Calculated properties

1. Co2ZnMnSe4 (P-42m, no. 111): HSE06 highest spin magnetic moment among all atomic sites 4.436 μ_B, enthalpy of mixing ΔH_mix from the P-43m end members MnCo3Se4 and MnZn3Se4 -4.735 meV atom⁻¹
2. PtFe3 (P4/mbm, no. 127): r²SCAN shear modulus μ 31 GPa, modulus of elasticity in tension 89 GPa
3. BiNiY4 (P2_1/m, no. 11): r²SCAN N(EF) with SOC 0.60 per eV per atom
4. zincblende InSb (F-43m, no. 216), electrons as charge carriers: HSE06 + spin-orbit coupling peak τ-scaled power factor σS²/τ at 600 K under the constraint abs(S) ≥ 100 μV K⁻¹ 1.2 ×10¹⁰ W/(m K² s)
5. BaGe (Cmcm, no. 63): HSE06 + spin-orbit coupling intrinsic c-axis conductivity normalised by the relaxation time τ at 300 K 130 ×10¹⁸ per Ω m s, intrinsic c-axis conductivity normalised by the relaxation time τ at 600 K 140 ×10¹⁸ per Ω m s, intrinsic c-axis conductivity normalised by the relaxation time τ at 900 K 150 ×10¹⁸ per Ω m s
6. a-In0.58Si0.25Mg0.17O1.54: r²SCAN+rVV10 (remark: a learned potential made the glass) density 5.31 g/cm^3
7. φ-In2Ag (I4/mcm, no. 140), vanadium at the In position, site fraction 1/16: MACE-MPA-0 (machine-learned potential) substitutional energy 1.42 eV
8. Ar(110) (Fm-3m) on top of ZnS(110) (F-43m): r²SCAN+rVV10 with HSE06 band edges valence band offset of the film with respect to the substrate -4.53 eV, conduction band offset of the film with respect to the substrate 2.48 eV
9. HfZr3O8 (P1): HSE06 calculated direct gap Eg^dir 5.34 eV, calculated band gap with SOC 5.28 eV
10. a-In0.66Sn0.23Hf0.11O1.67: r²SCAN with HSE06's shift (remark: a learned potential made the glass) n(633 nm) 2.098
11. Zn2PdCl8 (C2/m): r²SCAN+rVV10 mean atomic volume 24.0 A^3/atom
12. Hf3PdS6 (R-3, no. 148): r²SCAN CIELAB lightness L* 59, CIELAB a* 7, b* (CIELAB color) -4, metric chroma C*ab 8